Crystal	Space group	System	Theory	Remark	Surface energy [J/m2]
C8N2F4(201)	C2, monoclinic	-	r²SCAN+rVV10	-	0.1
NaBaBi	P-62m	(11-20) surface	r2SCAN meta-GGA	may be polar	0.6
SrCaPt(101)	Pnma, orthorhombic	top layer SrPt, then Sr	r2SCAN meta-GGA	-	0.6
Rb2TiTeS2(001)	Cmcm, orthorhombic	-	r²SCAN+rVV10	may be polar	0.8
Zr5AgSn3(0001)	P6_3/mcm, hexagonal	top layer half a layer of Zr2Ag, then Zr3Sn3	r2SCAN meta-GGA	-	1.5
BaSrSb2O6(02-21)	R3, rhombohedral	-	r2SCAN meta-GGA	-	0.3
Ba2RuN4(102)	Pnma, orthorhombic	-	r²SCAN+rVV10	-	0.8
Ba4P2O(111)	Cmce, orthorhombic	-	r2SCAN meta-GGA	-	0.5
AgBi5Nb4O18	Cm	(150) surface	r²SCAN+rVV10	-	1.1
zinc rhodium oxide(311)	Fd-3m, cubic	-	r2SCAN meta-GGA	-	1.9
Cu2Al3(11-20)	P-3m1, trigonal	top layer Cu2Al3, then Cu2Al3	r2SCAN meta-GGA	-	1.1
MgCd7O8(21-30)	P3m1, trigonal	-	r2SCAN meta-GGA	-	1.0
double perovskite Ba2MnMoO6(331)	-	-	r²SCAN+U	may be polar	1.1
C2H6B2F2	P-1	(1-11) surface	r²SCAN+D4	-	0.1
TcIr4	I4/m	(121) surface	r2SCAN meta-GGA	-	2.6
Ta8Mn(100)	I4/mmm, tetragonal	non-spin-polarized	r2SCAN meta-GGA	-	2.7
WCo3(11-23)	P-6m2, hexagonal	-	r2SCAN meta-GGA	perhaps lowered by a distortion	2.2
lead scandium antimonate(11-20)	R3, rhombohedral	-	r2SCAN meta-GGA	-	1.0
Y5PTe5(010)	C2/m, monoclinic	top layer Y5PTe5, then Y5PTe5	r²SCAN+rVV10	-	0.5
LaAcCoAlO6(331)	F-43m, cubic	non-spin-polarized	r2SCAN meta-GGA	may be polar	2.0
Cs2GeSeTe(010)	P2_1/m, monoclinic	film thickness 6.6 Å	HSE06 hybrid DFT	doubtful: it includes the strain energy of another functional's geometry	0.1
ZnAlAsTe(102)	P-42_1m, tetragonal	-	r2SCAN meta-GGA	-	0.5
Hf3C(105)	Immm, orthorhombic	-	r²SCAN+rVV10	-	2.3
LuCuAs2(102)	P4/nmm, tetragonal	top layer CuAs, then Lu	r2SCAN meta-GGA	-	0.9